formula, space group, theory, result
tetragonal SrRhGa4Ge2, "P4/mmm, No. 123", r2SCAN, absolute value of the nuclear quadrupole coupling constant of germanium 22.0 MHz; highest zero-field quadrupole resonance frequency of the Ge nuclei 3.67 MHz
monoclinic EuTiO3Cl, "C2/m, No. 12", r2SCAN, absolute value of the nuclear quadrupole coupling constant of chlorine 4.78 MHz; highest zero-field quadrupole resonance frequency of the Cl nuclei 2.54 MHz
tetragonal La2MgSnN, "P4/mmm, No. 123", r2SCAN, absolute value of the nuclear quadrupole coupling constant of magnesium 13.6 MHz; highest zero-field quadrupole resonance frequency of the Mg nuclei 4.08 MHz; tin electric field gradient (V_zz) -11.6 ×10²¹ V/m²; quadrupole asymmetry parameter for tin 0.00; nitrogen electric field gradient (V_zz) 4.88 ×10²¹ V/m²; quadrupole asymmetry parameter for nitrogen 0.00
rhombohedral BaPdZn2, "R-3m, No. 166", r2SCAN, absolute value of the nuclear quadrupole coupling constant of palladium 95.4 MHz; highest zero-field quadrupole resonance frequency of the Pd nuclei 28.6 MHz; zinc electric field gradient (V_zz) 8.64 ×10²¹ V/m²; quadrupole asymmetry parameter for zinc 0.00; absolute value of the nuclear quadrupole coupling constant of zinc 25.5 MHz; highest zero-field quadrupole resonance frequency of the Zn nuclei 7.65 MHz
monoclinic Sb2I2F11, "C2, No. 5", r2SCAN+rVV10, absolute value of the nuclear quadrupole coupling constant of iodine 1853 MHz; highest zero-field quadrupole resonance frequency of the I nuclei 494 MHz
tetragonal TiNi9Zn2, "P4/mmm, No. 123", r2SCAN, absolute value of the nuclear quadrupole coupling constant of zinc 0.568 MHz; highest zero-field quadrupole resonance frequency of the Zn nuclei 0.170 MHz
tetragonal Sc2Ni3CuSi4, "P-4m2, No. 115", r2SCAN, absolute value of the nuclear quadrupole coupling constant of copper 3.03 MHz; highest zero-field quadrupole resonance frequency of the Cu nuclei 1.51 MHz
orthorhombic ordered CoSb0.5As0.5, "Pmma, No. 51", r2SCAN, absolute value of the nuclear quadrupole coupling constant of arsenic 43.1 MHz; highest zero-field quadrupole resonance frequency of the As nuclei 21.5 MHz
monoclinic LaGaGe, "Cc, No. 9", r2SCAN, absolute value of the nuclear quadrupole coupling constant of gallium 17.4 MHz; highest zero-field quadrupole resonance frequency of the Ga nuclei 9.06 MHz; germanium electric field gradient (V_zz) -7.83 ×10²¹ V/m²; quadrupole asymmetry parameter for germanium 0.57; absolute value of the nuclear quadrupole coupling constant of germanium 37.1 MHz; highest zero-field quadrupole resonance frequency of the Ge nuclei 6.02 MHz
orthorhombic BaRu2Si2, "Fddd, No. 70", r2SCAN, absolute value of the nuclear quadrupole coupling constant of ruthenium 78.6 MHz; highest zero-field quadrupole resonance frequency of the Ru nuclei 22.5 MHz; silicon electric field gradient (V_zz) 4.95 ×10²¹ V/m²; quadrupole asymmetry parameter for silicon 0.80